{"formula": "La₃ErO₆", "sg": "R3̄, No. 148", "xc": "DFT-r2SCAN", "formation enthalpy [eV/atom]": -3.75}
{"formula": "Ba₅Al₅P", "sg": "P6̄m2, No. 187", "xc": "DFT-r2SCAN", "formation enthalpy [eV/atom]": -0.47}
{"formula": "Ta₂SiC", "sg": "P6₃/mmc, No. 194", "xc": "OFR2", "formation enthalpy [eV/atom]": -0.57}
{"formula": "TiMoGa", "sg": "I4/mmm", "xc": "DFT-r2SCAN", "formation enthalpy [eV/atom]": -0.32}
{"formula": "In₈Ga₅Sn", "sg": "I4̄, No. 82", "xc": "DFT-r2SCAN", "formation enthalpy [eV/atom]": 0.10}
{"formula": "Nb₈V₂Mo", "sg": "C2/m, No. 12", "xc": "DFT-r2SCAN", "formation enthalpy [eV/atom]": 0.00}
{"formula": "Ti2CGe", "sg": "R3m", "xc": "DFT (LDA)", "remark": "doubtful: it includes the strain energy of another functional's geometry", "formation enthalpy [eV/atom]": -0.87}
{"formula": "Cd₂PdCuP₂", "sg": "P6̄m2, No. 187", "xc": "AM05", "formation enthalpy [eV/atom]": -0.03}
{"formula": "Sc4CSe3", "sg": "Cmmm", "xc": "DFT-r2SCAN", "formation enthalpy [eV/atom]": -1.61}
{"formula": "AuPO₄", "sg": "I4̄, No. 82", "xc": "DFT-r2SCAN", "formation enthalpy [eV/atom]": -1.37}
{"formula": "Li₆SbAs", "sg": "I4₁/amd, No. 141", "xc": "DFT-HSE06", "formation enthalpy [eV/atom]": -0.75}
{"formula": "Pd3CuGe2", "sg": "Ibam", "xc": "DFT-r2SCAN", "formation enthalpy [eV/atom]": -0.32}
{"formula": "LiHfIrSn", "sg": "F4̄3m, No. 216", "xc": "DFT-r2SCAN", "formation enthalpy [eV/atom]": -0.84}
{"formula": "Fr2NaAlAs2", "sg": "Ibam", "xc": "r²SCAN+rVV10", "formation enthalpy [eV/atom]": -0.71}
{"formula": "SrAgIn₂", "sg": "R3̄m, No. 166", "xc": "DFT-r2SCAN", "formation enthalpy [eV/atom]": -0.38}
{"formula": "Sc₃InS₆", "sg": "R3, No. 146", "xc": "DFT-HSE06", "formation enthalpy [eV/atom]": -1.74}
{"formula": "Cs₄SrCa₃Br₁₂", "sg": "Im3̄m, No. 229", "xc": "r²SCAN+rVV10", "formation enthalpy [eV/atom]": -2.25}
{"formula": "smithsonite (ZnCO₃)", "sg": "R3̄c, No. 167", "xc": "r²SCAN+D3", "formation enthalpy [eV/atom]": -1.59, "measured": "formation enthalpy -816 kJ/mol (trigonal)"}
{"formula": "Rh₂NiAl", "sg": "P4/mmm, No. 123", "xc": "DFT-r2SCAN", "formation enthalpy [eV/atom]": -0.57}
{"formula": "CsSbSe2", "sg": "R3m", "xc": "DFT-HSE06", "formation enthalpy [eV/atom]": -0.68}
{"formula": "La5In2Bi", "sg": "I4/mcm", "xc": "DFT-r2SCAN", "formation enthalpy [eV/atom]": -0.68}
{"formula": "Rb₃ReO₅", "sg": "P3̄, No. 147", "xc": "DFT-r2SCAN", "formation enthalpy [eV/atom]": -1.91}
{"formula": "V₃Si₂", "sg": "P4/mbm, No. 127", "xc": "PET-MAD-S 1.6 (machine-learned potential)", "formation enthalpy [eV/atom]": -0.53}
{"formula": "LuAsP₄", "sg": "P2₁/m, No. 11", "xc": "DFT-r2SCAN", "formation enthalpy [eV/atom]": -0.57}
{"formula": "SrAg₂PbGe", "sg": "Imm2, No. 44", "xc": "DFT-r2SCAN", "formation enthalpy [eV/atom]": -0.28}
{"formula": "HoCuO₃", "sg": "Pnma, No. 62", "xc": "r²SCAN+U", "formation enthalpy [eV/atom]": -2.33}
{"formula": "Sr3NiTa2O9", "sg": "P-3m1", "xc": "r²SCAN+U", "formation enthalpy [eV/atom]": -3.14}
{"formula": "Mn₄FeGe", "sg": "C2/m, No. 12", "case": "no spin", "xc": "DFT-r2SCAN", "formation enthalpy [eV/atom]": 0.47}
{"formula": "NiV(BO3)2", "sg": "P-1", "xc": "r²SCAN+U", "formation enthalpy [eV/atom]": -2.32}
{"formula": "Ti4GaAlN2", "sg": "P-6m2", "xc": "DFT-PBEsol", "formation enthalpy [eV/atom]": -1.33}
{"formula": "Ta₄Nb₅Au", "sg": "P4/mmm, No. 123", "xc": "DFT-r2SCAN", "formation enthalpy [eV/atom]": -0.02}
{"formula": "NdPaC2", "sg": "P2/m", "xc": "DFT-HSE06", "formation enthalpy [eV/atom]": -0.45}